Simulation summary

| Compound | Symmetry | Functional | Remark | Result |
|---|---|---|---|---|
| MgZrCo2 | No. 225 | PBEsol | - | volume of the conventional unit cell 225.8 Å³; number of formula units Z 4 |
| HfRuVN3 | No. 44 | HSE06 | doubtful: a missing or small moment may come from starting with too little spin, or none | volume of the conventional unit cell 126.3 Å³; number of formula units Z 2; volume per atom 10.52 Å³ |
| half-Heusler TiNiSn | F-43m | PBEsol | - | volume of the conventional unit cell 202.1 Å³; number of atoms in the cell 12 |
| MoGe2 | P6222 | PET-OMAD-S (machine-learned potential) | - | volume of the conventional unit cell 133.2 Å³; number of atoms in the cell 9 |
| ScTi2B4 | No. 71 | PBEsol | - | volume of the conventional unit cell (Z = 2) 141.8 Å³; volume per atom 10.13 Å³ |
| ScIn3O6 | No. 2 | r2SCAN | - | volume of the conventional unit cell 1025 Å³; number of atoms in the cell 80 |
| LiScMn2O4 | P4/nmm | PBE+U | - | volume of the conventional unit cell 194.4 Å³; number of formula units Z 2; volume per atom 12.15 Å³ |
| CoRuNi16 | No. 12 | PBEsol | - | volume of the conventional unit cell (Z = 2) 381.5 Å³ |
| YPtGa3 | No. 119 | WC | - | volume of the conventional unit cell 179.9 Å³; number of formula units Z 2 |
| Pt4CuAl | No. 65 | PBEsol | - | volume of the conventional unit cell (12 atoms) 168.8 Å³; volume per atom 14.07 Å³ |
| RbO3 | P21/c | PBEsol | - | volume of the conventional unit cell 277.0 Å³; number of atoms in the cell 16 |
| WMoSe2Te2 | No. 156 | optB88-vdW | - | volume of the conventional unit cell 146.5 Å³; number of formula units Z 1 |
| NbNi5 | No. 189 | vdW-DF-cx | - | volume of the conventional unit cell 68.81 Å³; number of atoms in the cell 6; volume per atom 11.47 Å³ |
| Al4PAs3 | No. 7 | GFN1-xTB (tight binding) | - | volume of the conventional unit cell 344.6 Å³; number of formula units Z 2 |
| Sr3Cu2Sc2O5S2 | I4/mmm | r2SCAN+rVV10 | - | volume of the conventional unit cell (28 atoms) 423.9 Å³ |
| L12 TiPt3 | Pm-3m | PBEsol | - | volume of the conventional unit cell (Z = 1) 59.10 Å³ |